First-principles data

HSE06 gives Ni8SnGe (C2/m) a unit cell volume of 254.5 Å³ and a number of formula units Z of 2.
HSEsol gives Li2CdSiS4 (Pna2_1, no. 33) a unit cell volume of 652.8 Å³ and a number of atoms in the cell of 32.
GFN1-xTB (tight binding) gives W2SSe3 (P3m1) a volume of the unit cell of 109.9 Å³ and a number of formula units Z of 1.
r2SCAN gives KLiPtS3 (Cmcm, no. 63) a cell volume V of 476.9 Å³ and a number of formula units Z of 4.
PBE predicts that ordered Ga0.5Al0.5N (R-3m, no. 166) has a conventional cell volume (hexagonal axes, 12 atoms) of 109.1 Å³.
PBEsol predicts that HfNi3 (Pm-3m, no. 221) has a cell volume (4 atoms) of 49.87 Å³.
r2SCAN+D3(BJ) predicts that sulphur trioxide (P2_1/c, no. 14) has a conventional cell volume of 202.1 Å³, a number of atoms in the cell of 16 and a volume per atom of 12.63 Å³.
r2SCAN predicts that Sc2SnO (Pnma, no. 62) has a conventional cell volume (Z = 4) of 311.4 Å³ and a volume per atom of 19.46 Å³.
optB88-vdW predicts that Sr2AuAs (Fm-3m, no. 225) has a volume of the conventional unit cell (Z = 4) of 440.3 Å³ and a volume per atom of 27.52 Å³.
PET-OMat-S+D3(BJ) (machine-learned potential) predicts that H3Se2 (P1, no. 1) has a unit-cell volume (10 atoms) of 165.9 Å³.
PBEsol gives Sc3Sb2Se (Immm) a unit cell volume of 274.2 Å³ and a number of formula units Z of 2.
r2SCAN+U predicts that NaCo2F5 (Cmcm, no. 63) has a unit cell volume (32 atoms) of 409.9 Å³.